DFT results

Task: estimate the r2SCAN result for Sr2SiO3Cl2 (I4/m, No. 87).
Answer: volume 18.7 Å³ per atom

Q: What does r2SCAN give for Ca3Cu2Ga9 (Immm, No. 71)?
A: The electrons per atom (filled shells, Cu 3d) is 9.7, the band centre from the Fermi level (filled shells, Cu 3d) is -3.47 eV, the electrons per atom (filled shells, Ga 4s) is 1.1, the band centre from the Fermi level (filled shells, Ga 4s) is -6.85 eV, the electrons per atom (filled shells, Ga 4p) is 2.5 and the band centre from the Fermi level (filled shells, Ga 4p) is -3.40 eV.

Task: estimate the HSE06+SOC result for the SiGe (Ge content 65.625%)/Si heterojunction, pseudomorphic on Si0.5Ge0.5(001).
Answer: electron barrier from the first layer into the second -0.548 eV, hole barrier from the first layer into the second 0.429 eV, calculated first layer's gap 0.911 eV and calculated second layer's gap 0.793 eV

Q: What does r2SCAN give for Y3Ru4Ga4 (Immm, No. 71)?
A: The mean Bader charge (Y) is 1.68 e, the mean Bader charge (Ru) is -0.94 e and the mean Bader charge (Ga) is -0.32 e.

Q: What does HSE12s+SOC give for ZrAuZn4 (P6/mmm) (+1.6% biaxial strain in the (11-20) plane, other dimensions held)?
A: The density of states within about 0.2 eV of the Fermi level is 0.375 states/eV per atom.

Task: estimate the r2SCAN result for MgMnSi (P4/nmm).
Answer: shear modulus 48.2 GPa, Young's modulus 118 GPa, Poisson ratio 0.22, density 3.56 g/cm³, hydrostatic bulk modulus 70.3 GPa and universal anisotropy index 0.03

Task: estimate the r2SCAN result for MgRh4Zn3 (R-3m, No. 166).
Answer: nearest neighbours (Rh–Zn) 2.56 Å and nearest neighbours (Mg–Rh) 2.62 Å

Task: estimate the CHGNet 0.3.0 (machine-learned potential) result for YNi2B2C (I4/mmm, No. 139) (-2.4% isotropic strain within the (100) plane).
Answer: energy relative to the unstrained cell 5.878 meV/atom and mean in-plane stress, positive in tension -3.677 GPa